| crystal | symmetry | case | theory | remark | result |
|---|---|---|---|---|---|
| minrecordite CaZn(CO<sub>3</sub>)<sub>2</sub> | - | zinc-site lithium | DD-RSH-CAM | further charges may be stable | transition level above valence band (0/-1) 2.17 eV; transition level below conduction band (0/-1) 6.80 eV |
| InGaZnO<sub>4</sub> | P2/m, #10 | oxygen-site fluorine next to oxygen-site nitrogen, ordered arrangement of the alloy atoms | DFT (r2SCAN) | F_O–N_O(+4) may not be converged | transition level above valence band (+4/+3) -0.68 eV |
| MgSn2O5 | Cmcm | O vacancy, site 8f at 0 0.05 0.12 | r2SCAN with HSE06 band edges | further charges may be stable | transition level above valence band (+2/+1) 2.39 eV; transition level below conduction band (+2/+1) 1.21 eV; transition level above valence band (+1/0) 2.57 eV; transition level below conduction band (+1/0) 1.04 eV |
| ZnV<sub>2</sub>O<sub>6</sub> | Pbcn, #60 | vanadium-site molybdenum | DD-RSH-CAM | further charges may be stable | transition level above valence band (+1/0) 2.42 eV; transition level below conduction band (+1/0) 1.78 eV |